BaAg2AuZn in Imm2, orthorhombic
functional: r2SCAN
ε′(633 nm): -11
imaginary part of the dielectric constant at a wavelength of 633 nm: 13